DFT results

Compound	Symmetry	Case	Method	Remark	Result
HfZrO4	Pc, no. 7	Mg–F defect pair (Mg_Hf–F_O), an ordered alloy	HSE	-	net spin moment (charge -1) 0 μB
W3MoS7Te	P3m1, no. 156	-	DFT-LDA	doubtful: it includes the strain energy of another functional's geometry	energy of formation -0.92 eV per atom
La2FeCo3Si4	P-4m2, no. 115	-	r²SCAN	-	energy of formation -0.60 eV per atom
Hf3Zn3C	Fd-3m, no. 227	-	r²SCAN	-	field gradient Vzz (Hf) -31.2 ×10²¹ V/m²; field gradient's asymmetry (Hf) 0.18; quadrupole coupling size (Hf) 2541 MHz; highest NQR line (Hf) 543 MHz; field gradient Vzz (C) -0.41 ×10²¹ V/m²; field gradient's asymmetry (C) 0.00
Sr2Ca(BO3)2	C2/m	at 600 K	r²SCAN	-	cubic forces at classical thermal displacements percent of harmonic 19; four phonon percent of heat carrying phonons scattering 21; tunnelling percent of conductivity 30
CuAlTe2	Pm	-	r²SCAN+rVV10 and r²SCAN	-	strongest Raman line 153 cm-1; strongest Raman line percent of area 89; strongest Raman line efficiency 7500 ×10⁻⁹ per cm per sr; total Raman efficiency 8400 ×10⁻⁹ per cm per sr; mean electronic permittivity 7.66
Ga2AsP (100) [zincblende (110)]/CuAlSe2 (110) interface	-	-	r²SCAN+rVV10	not checked against measurements	valence offset (film less substrate) 0.01 eV; conduction offset (film less substrate) -0.12 eV
Cs2HgI4	P21/m, no. 11	-	r²SCAN+rVV10	-	elastic constant (C46) 1.3 GPa
KTiW3Si8N16	P-6m2, no. 187	(0001) surface plane	r²SCAN	-	surface energy 0.28 J/m²
Ba3MoO6	R-3, no. 148	conduction electrons	HSE06 + SOC	-	Seebeck coefficient at 300 K (doping 1e+18 per cm³) -625 μV/K; Seebeck coefficient at 300 K (doping 1e+19 per cm³) -427 μV/K; Seebeck coefficient at 300 K (doping 1e+20 per cm³) -234 μV/K; Seebeck coefficient at 300 K (doping 1e+21 per cm³) -67 μV/K
Sc2Se2S	C2/m	Zr on Sc's site, site 4g at 0 0.34 0	HSE	-	transition level above valence band (+1/0) 1.52 eV; transition level below conduction band (+1/0) 0.01 eV
Ti2O3 (01-12)/Ta2O5 (100) interface	-	-	r²SCAN+rVV10 with HSE06 band edges	this method failed a lab check: a barrier's change between two metals on one substrate	electron barrier 0.35 eV; hole barrier 4.33 eV
Mg8In	I4/mmm, no. 139	(1 1 0) surface plane	r²SCAN	-	surface energy 0.78 J/m²
MgHgSe2	P1, no. 1	-	r²SCAN+rVV10	-	computed least direct gap 1.33 eV; computed band gap with spin-orbit coupling 1.28 eV
AgAu2Bi	P4/mmm, no. 123	-	r²SCAN	-	width of hyperbolic range 0.00 eV; mean interband ε2 from 800 to 2500 nm 30
SrMg11Pd	C2/m, no. 12	-	r²SCAN	-	interband ε2 (3 eV) 5.2; interband ε2 (5 eV) 1.5
HgCrNpO6	C2/c, no. 15	-	r²SCAN+U	-	energy above hull 85 meV/atom; density 7.84 g/cm³
AgCu2AuSn2	I4mm, no. 107	-	r²SCAN	-	lattice constant a 4.158 Å; lattice constant c 12.63 Å; density 10.18 g/cm³; mean distance to the nearest neighbour 2.694 Å; shortest distance from Ag to its first shell of neighbours 2.650 Å
UH12C8O6	P-1, no. 2	-	r²SCAN+rVV10	-	nearest neighbours (H–C) 1.09 Å; nearest neighbours (C–O) 1.26 Å; nearest neighbours (U–O) 1.77 Å
KNa2GaO3	Pnma	-	r²SCAN	-	highest polar longitudinal frequency 761 cm-1
Pd2InF7	C2221, no. 20	-	r²SCAN	-	energy of formation -1.93 eV per atom
Nb2MoCr	Imma, no. 74	-	r²SCAN	-	net moment 0.12 μB per atom
P42/mnm SnO2(100) on P-31m CaSb2O6(11-20)	-	-	r²SCAN+rVV10 with HSE06 band edges	-	valence offset (film less substrate) 0.0662 eV; conduction offset (film less substrate) -1.89 eV
β-KBiSe2	-	-	optB88-vdW	-	energy of formation -0.86 eV per atom